formula & space group & functional & result \\
\hline
SiO2 & No. 148 & r²SCAN & principal component of the electric field gradient at the silicon site -0.75 ×10²¹ V/m²; asymmetry parameter of the electric field gradient at Si 0.27 \\
ZnTi4N2S & No. 187 & r²SCAN & principal component of the electric field gradient at the zinc site -9.60 ×10²¹ V/m²; asymmetry parameter of the electric field gradient at Zn 0.00; magnitude of C_Q(Zn) 28.3 MHz; highest nuclear quadrupole resonance frequency of zinc 8.50 MHz; principal component of the electric field gradient at the nitrogen site 0.10 ×10²¹ V/m²; asymmetry parameter of the electric field gradient at N 0.00 \\
C10H12BN3O2 & No. 7 & r2SCAN+rVV10 & principal component of the electric field gradient at the boron site -1.33 ×10²¹ V/m²; asymmetry parameter of the electric field gradient at B 0.78; magnitude of C_Q(B) 1.30 MHz; highest nuclear quadrupole resonance frequency of boron 0.714 MHz \\
RbYbSiS4 & No. 19 & r2SCAN+rVV10 & principal component of the electric field gradient at the rubidium site 3.22 ×10²¹ V/m²; asymmetry parameter of the electric field gradient at Rb 0.39; magnitude of C_Q(Rb) 10.4 MHz; highest nuclear quadrupole resonance frequency of rubidium 5.33 MHz; principal component of the electric field gradient at the silicon site -0.95 ×10²¹ V/m²; asymmetry parameter of the electric field gradient at Si 0.63 \\
Cs2Rb5O2Cl3 & No. 139 & r2SCAN+rVV10 & principal component of the electric field gradient at the cesium site -17.6 ×10²¹ V/m²; asymmetry parameter of the electric field gradient at Cs 0.00; magnitude of C_Q(Cs) 1.46 MHz; highest nuclear quadrupole resonance frequency of cesium 0.312 MHz; principal component of the electric field gradient at the oxygen site 0.006 ×10²¹ V/m²; asymmetry parameter of the electric field gradient at O 0.00 \\
Ca2RhPt3Si4 & No. 115 & r²SCAN & principal component of the electric field gradient at the calcium site 1.32 ×10²¹ V/m²; asymmetry parameter of the electric field gradient at Ca 0.05; magnitude of C_Q(Ca) 1.31 MHz; highest nuclear quadrupole resonance frequency of calcium 0.280 MHz; asymmetry parameter of the electric field gradient at Rh 0.00 \\
Hg2AsCl & No. 51 & r2SCAN+rVV10 & principal component of the electric field gradient at the arsenic site 5.54 ×10²¹ V/m²; asymmetry parameter of the electric field gradient at As 0.53; magnitude of C_Q(As) 41.7 MHz; highest nuclear quadrupole resonance frequency of arsenic 21.8 MHz; principal component of the electric field gradient at the chlorine site 7.96 ×10²¹ V/m²; asymmetry parameter of the electric field gradient at Cl 0.19 \\
Na2SrNpF8 & No. 119 & r2SCAN+U & principal component of the electric field gradient at the strontium site -1.72 ×10²¹ V/m²; asymmetry parameter of the electric field gradient at Sr 0.00; magnitude of C_Q(Sr) 12.7 MHz; highest nuclear quadrupole resonance frequency of strontium 2.11 MHz; principal component of the electric field gradient at the fluorine site 3.91 ×10²¹ V/m²; asymmetry parameter of the electric field gradient at F 0.09 \\
Sr2Mg6Ag3 & P-62m & r²SCAN & principal component of the electric field gradient at the strontium site -0.49 ×10²¹ V/m²; asymmetry parameter of the electric field gradient at Sr 0.00; magnitude of C_Q(Sr) 3.64 MHz; highest nuclear quadrupole resonance frequency of strontium 0.606 MHz; principal component of the electric field gradient at the silver site -3.04 ×10²¹ V/m²; asymmetry parameter of the electric field gradient at Ag 0.59 \\
Cs2MnSnBr6 & No. 225 & r2SCAN+U+rVV10 & principal component of the electric field gradient at the cesium site 0.00 ×10²¹ V/m²; principal component of the electric field gradient at the manganese site 0.00 ×10²¹ V/m²; principal component of the electric field gradient at the tin site -0.21 ×10²¹ V/m²; asymmetry parameter of the electric field gradient at Sn 0.00; principal component of the electric field gradient at the bromine site 22.0 ×10²¹ V/m²; asymmetry parameter of the electric field gradient at Br 0.00 \\
GaCrF6 & R-3 & r2SCAN+U & principal component of the electric field gradient at the gallium site -0.48 ×10²¹ V/m²; asymmetry parameter of the electric field gradient at Ga 0.00; magnitude of C_Q(Ga) 1.97 MHz; highest nuclear quadrupole resonance frequency of gallium 0.984 MHz; principal component of the electric field gradient at the chromium site -0.26 ×10²¹ V/m²; asymmetry parameter of the electric field gradient at Cr 0.00 \\
Tl2BaSn2Se4 & No. 12 & r2SCAN+rVV10 & principal component of the electric field gradient at the tin site -9.90 ×10²¹ V/m²; asymmetry parameter of the electric field gradient at Sn 0.01 \\
RhPdGaAl & No. 99 & r²SCAN & principal component of the electric field gradient at the rhodium site 3.23 ×10²¹ V/m²; asymmetry parameter of the electric field gradient at Rh 0.00; principal component of the electric field gradient at the palladium site 2.00 ×10²¹ V/m²; asymmetry parameter of the electric field gradient at Pd 0.00; magnitude of C_Q(Pd) 31.9 MHz; highest nuclear quadrupole resonance frequency of palladium 9.57 MHz \\
Y8Pd2Cu & No. 12 & r²SCAN & principal component of the electric field gradient at the palladium site -10.4 ×10²¹ V/m²; asymmetry parameter of the electric field gradient at Pd 0.50; magnitude of C_Q(Pd) 166 MHz; highest nuclear quadrupole resonance frequency of palladium 47.7 MHz; principal component of the electric field gradient at the copper site 1.26 ×10²¹ V/m²; asymmetry parameter of the electric field gradient at Cu 0.83 \\
CaNi4Si2 & No. 140 & r²SCAN & principal component of the electric field gradient at the calcium site 5.79 ×10²¹ V/m²; asymmetry parameter of the electric field gradient at Ca 0.00; magnitude of C_Q(Ca) 5.72 MHz; highest nuclear quadrupole resonance frequency of calcium 1.22 MHz; principal component of the electric field gradient at the nickel site -4.08 ×10²¹ V/m²; asymmetry parameter of the electric field gradient at Ni 0.15 \\
Fe2Ni8In & No. 12 & r²SCAN & principal component of the electric field gradient at the iron site -0.41 ×10²¹ V/m²; asymmetry parameter of the electric field gradient at Fe 0.11; principal component of the electric field gradient at the indium site -2.28 ×10²¹ V/m²; asymmetry parameter of the electric field gradient at In 0.86; magnitude of C_Q(In) 42.6 MHz; highest nuclear quadrupole resonance frequency of indium 6.65 MHz \\
SrMnAuP & No. 129 & r²SCAN & principal component of the electric field gradient at the strontium site -5.25 ×10²¹ V/m²; asymmetry parameter of the electric field gradient at Sr 0.00; magnitude of C_Q(Sr) 38.7 MHz; highest nuclear quadrupole resonance frequency of strontium 6.46 MHz; principal component of the electric field gradient at the manganese site 1.96 ×10²¹ V/m²; asymmetry parameter of the electric field gradient at Mn 0.00 \\
LiNd4AgO8 & No. 65 & r²SCAN & principal component of the electric field gradient at the lithium site 0.39 ×10²¹ V/m²; asymmetry parameter of the electric field gradient at Li 0.00; magnitude of C_Q(Li) 0.374 MHz; highest nuclear quadrupole resonance frequency of lithium 0.187 MHz; principal component of the electric field gradient at the silver site 4.08 ×10²¹ V/m²; asymmetry parameter of the electric field gradient at Ag 0.00 \\
Pt3Ga2Bi & No. 63 & r²SCAN & principal component of the electric field gradient at the gallium site 2.65 ×10²¹ V/m²; asymmetry parameter of the electric field gradient at Ga 0.78; magnitude of C_Q(Ga) 11.0 MHz; highest nuclear quadrupole resonance frequency of gallium 6.02 MHz; principal component of the electric field gradient at the bismuth site -11.1 ×10²¹ V/m²; asymmetry parameter of the electric field gradient at Bi 0.74 \\
Ba2SrAlGe2 & No. 72 & r²SCAN & principal component of the electric field gradient at the germanium site -8.43 ×10²¹ V/m²; asymmetry parameter of the electric field gradient at Ge 0.15; magnitude of C_Q(Ge) 39.9 MHz; highest nuclear quadrupole resonance frequency of germanium 6.65 MHz \\
HAsTeO5 & No. 14 & r2SCAN+rVV10 & principal component of the electric field gradient at the hydrogen site 2.51 ×10²¹ V/m²; asymmetry parameter of the electric field gradient at H 0.12; magnitude of C_Q(H) 0.174 MHz; highest nuclear quadrupole resonance frequency of hydrogen 0.135 MHz; principal component of the electric field gradient at the arsenic site 7.22 ×10²¹ V/m²; asymmetry parameter of the electric field gradient at As 0.38 \\
RaGa(BO3)F2 & No. 176 & r²SCAN & principal component of the electric field gradient at the boron site 2.54 ×10²¹ V/m²; asymmetry parameter of the electric field gradient at B 0.00; magnitude of C_Q(B) 2.50 MHz; highest nuclear quadrupole resonance frequency of boron 1.25 MHz; principal component of the electric field gradient at the oxygen site 7.47 ×10²¹ V/m²; asymmetry parameter of the electric field gradient at O 0.00 \\
Ca3NiGa3Si2 & No. 189 & r²SCAN & principal component of the electric field gradient at the silicon site -6.44 ×10²¹ V/m²; asymmetry parameter of the electric field gradient at Si 0.00 \\
LaRh2B2 & No. 70 & r²SCAN & principal component of the electric field gradient at the lanthanum site 8.71 ×10²¹ V/m²; asymmetry parameter of the electric field gradient at La 0.65; magnitude of C_Q(La) 43.4 MHz; highest nuclear quadrupole resonance frequency of lanthanum 8.88 MHz; principal component of the electric field gradient at the rhodium site 7.09 ×10²¹ V/m²; asymmetry parameter of the electric field gradient at Rh 0.58 \\
Li3Sc2AlS6 & No. 12 & r²SCAN & principal component of the electric field gradient at the scandium site 0.37 ×10²¹ V/m²; asymmetry parameter of the electric field gradient at Sc 0.20; magnitude of C_Q(Sc) 1.96 MHz; highest nuclear quadrupole resonance frequency of scandium 0.418 MHz; principal component of the electric field gradient at the aluminum site -0.31 ×10²¹ V/m²; asymmetry parameter of the electric field gradient at Al 0.42 \\
C12H24MgO2 & No. 2 & r2SCAN+rVV10 & principal component of the electric field gradient at the magnesium site -5.45 ×10²¹ V/m²; asymmetry parameter of the electric field gradient at Mg 0.44; magnitude of C_Q(Mg) 26.2 MHz; highest nuclear quadrupole resonance frequency of magnesium 7.59 MHz \\
KTlCa2F8 & No. 47 & r²SCAN & principal component of the electric field gradient at the potassium site 1.87 ×10²¹ V/m²; asymmetry parameter of the electric field gradient at K 0.78; magnitude of C_Q(K) 2.73 MHz; highest nuclear quadrupole resonance frequency of potassium 1.50 MHz; principal component of the electric field gradient at the thallium site 17.7 ×10²¹ V/m²; asymmetry parameter of the electric field gradient at Tl 0.02 \\
PuSbTe & No. 129 & r2SCAN+rVV10 & principal component of the electric field gradient at the antimony site -39.9 ×10²¹ V/m²; asymmetry parameter of the electric field gradient at Sb 0.00; magnitude of C_Q(Sb) 524 MHz; highest nuclear quadrupole resonance frequency of antimony 157 MHz \\
La4GeBi2Se & P2/m & r2SCAN+rVV10 & principal component of the electric field gradient at the germanium site -0.97 ×10²¹ V/m²; asymmetry parameter of the electric field gradient at Ge 0.45; magnitude of C_Q(Ge) 4.58 MHz; highest nuclear quadrupole resonance frequency of germanium 0.751 MHz; principal component of the electric field gradient at the selenium site 2.11 ×10²¹ V/m²; asymmetry parameter of the electric field gradient at Se 0.85 \\
YTi2Co3 & No. 123 & r²SCAN & principal component of the electric field gradient at the yttrium site -10.3 ×10²¹ V/m²; asymmetry parameter of the electric field gradient at Y 0.00; principal component of the electric field gradient at the titanium site 1.18 ×10²¹ V/m²; asymmetry parameter of the electric field gradient at Ti 0.00; magnitude of C_Q(Ti) 7.03 MHz; highest nuclear quadrupole resonance frequency of titanium 1.51 MHz \\
NbNiPt2 & No. 59 & r²SCAN & principal component of the electric field gradient at the niobium site 4.22 ×10²¹ V/m²; asymmetry parameter of the electric field gradient at Nb 0.11; magnitude of C_Q(Nb) 32.6 MHz; highest nuclear quadrupole resonance frequency of niobium 5.43 MHz; principal component of the electric field gradient at the nickel site 3.94 ×10²¹ V/m²; asymmetry parameter of the electric field gradient at Ni 0.43 \\
RhTeS2 & R-3m & r²SCAN & principal component of the electric field gradient at the rhodium site 4.07 ×10²¹ V/m²; asymmetry parameter of the electric field gradient at Rh 0.00; principal component of the electric field gradient at the tellurium site 67.0 ×10²¹ V/m²; asymmetry parameter of the electric field gradient at Te 0.00; principal component of the electric field gradient at the sulfur site 3.49 ×10²¹ V/m²; asymmetry parameter of the electric field gradient at S 0.00 \\